Simulation summary

With DFT-r2SCAN, we obtain for Y4NS2 (space group R-3m) a number of interstitial electrons per formula unit of 0.43.
With DFT-r2SCAN, we obtain for tetragonal Y₅SnGe₂ (space group I4/mcm) a number of interstitial electrons per formula unit of 0.30.
With DFT-r2SCAN, we obtain for Sc5Pd2Bi (space group I4/mcm) a number of interstitial electrons per formula unit of 0.24.
Calculations on monoclinic Rb₆Au₂O (space group P2₁/c) with DFT-r2SCAN yield a number of interstitial electrons per formula unit of 0.13.
With DFT-r2SCAN, we obtain for tetragonal Zr₃TiRh₂ (space group P4mm) a number of interstitial electrons per formula unit of 0.24.
Calculations on cubic Sr₆TaO₈ (space group Fm3̄m) with DFT-r2SCAN yield a number of interstitial electrons per formula unit of 0.15.
Calculations on monoclinic Cs₈AuCl₃ (space group C2/m) with r2SCAN+rVV10 yield a number of interstitial electrons per formula unit of 0.82.
With DFT-r2SCAN, we obtain for orthorhombic Ca₃Si (space group Pnma) a number of interstitial electrons per formula unit of 0.87.
With DFT-r2SCAN, we obtain for hexagonal Mg₇Zr (space group P6̄m2) a number of interstitial electrons per formula unit of 0.62.
Calculations on rhombohedral Ba₆RhAu₂In (space group R3) with DFT-r2SCAN yield a number of interstitial electrons per formula unit of 0.19.
Calculations on hexagonal Ti (space group P6₃/mmc) with DFT-r2SCAN yield a number of interstitial electrons per formula unit of 0.02.
With DFT-r2SCAN, we obtain for Sc4HfN4 (space group R-3m) a number of interstitial electrons per formula unit of 0.68.
Calculations on monoclinic LaMg₉Zn₃ (space group C2/m) with DFT-r2SCAN yield a number of interstitial electrons per formula unit of 0.62.
Calculations on monoclinic Ba₆Sr₃Ca₂ (space group C2/m) with DFT-r2SCAN yield a number of interstitial electrons per formula unit of 0.18.
Calculations on orthorhombic Ca₆Zn₂Sn (space group Immm) with DFT-r2SCAN yield a number of interstitial electrons per formula unit of 0.94.
With DFT-r2SCAN, we obtain for cubic La₁₂SnSi₆ (space group Im3̄) a number of interstitial electrons per formula unit of 0.66.
With DFT-r2SCAN, we obtain for rhombohedral Sc₈C₃O₃N (space group R3̄m) a number of interstitial electrons per formula unit of 0.71.